Formula; Symmetry; System; Theory; Remark; Result
amorphous O0.6Sr0.2Ti0.2; -; C interstitial (C_i), mean over sites; HSE06; "this method failed its lab check; a learned potential made the glass; often metastable"; "(+/−) CTL above the VBM 3.62 eV; (+/−) CTL below the CBM 1.18 eV"
MgSnAsP; I212121; Mg vacancy (VMg); DD-RSH-CAM; -; "(2+/+) CTL above the VBM 0.58 eV; (2+/+) CTL below the CBM 1.28 eV; (+/0) CTL above the VBM 0.79 eV; (+/0) CTL below the CBM 1.07 eV; (0/2−) CTL above the VBM 0.94 eV; (0/2−) CTL below the CBM 0.92 eV"
SrAl2S4; Fddd; Eu substituting for Sr (EuSr), site 8a at 0.12 0.12 0.12; HSE06; -; "(+/0) CTL above the VBM 0.77 eV; (+/0) CTL below the CBM 4.04 eV"
amorphous O0.6667Si0.3333; -; Ir substituting for Si (IrSi), mean over sites; r²SCAN; "the same calculation in HSE06 failed its lab check; a learned potential made the glass"; "(+/0) CTL above the VBM 1.14 eV; (0/−) CTL above the VBM 3.62 eV; (−/2−) CTL above the VBM 5.40 eV"
ordered AgIn0.5Al0.5O2; P-3m1; Ag vacancy (VAg); r²SCAN with HSE06 band edges; further charges may be stable; "(0/−) CTL above the VBM 0.27 eV; (0/−) CTL below the CBM 1.78 eV"
K2LiAlH6; R-3m; Mg on Al's site, site 3a at 0 0 0; HSE06; -; "(+/−) CTL above the VBM 1.40 eV; (+/−) CTL below the CBM 2.29 eV"
Ca3SbBO3; P63/mmc; Si substituting for B (SiB); HSE06; -; "(+/0) CTL above the VBM 0.97 eV; (+/0) CTL below the CBM 1.93 eV; (0/−) CTL above the VBM 1.60 eV; (0/−) CTL below the CBM 1.29 eV"
AgMg2InS4; I-42m; Ag vacancy (VAg); DD-RSH-CAM; further charges may be stable; "(+/−) CTL above the VBM 0.97 eV; (+/−) CTL below the CBM 2.64 eV"
α-ZnAl2S4; -; S on the Zn site (SZn); HSE06; -; "(−/2−) CTL above the VBM 2.44 eV; (−/2−) CTL below the CBM 0.99 eV"
La3Au3Bi4; I-43d; La vacancy (VLa); r²SCAN+rVV10 with HSE06 band edges; -; "(0/−) CTL above the VBM 0.15 eV; (0/−) CTL below the CBM 0.62 eV; (−/2−) CTL above the VBM 0.31 eV; (−/2−) CTL below the CBM 0.46 eV; (2−/3−) CTL above the VBM 0.31 eV; (2−/3−) CTL below the CBM 0.46 eV"
Y2Te3; R-3m; interstitial Li; r²SCAN+rVV10 with HSE06 band edges; -; "(+/0) CTL above the VBM 1.48 eV; (+/0) CTL below the CBM 0.04 eV"
Si; -; S–Ni defect pair (S_Si–Ni_i); HSE06; S_Si–Ni_i(-1) has rearranged away from the named sites; "(0/−) CTL above the VBM 0.99 eV; (0/−) CTL below the CBM 0.16 eV"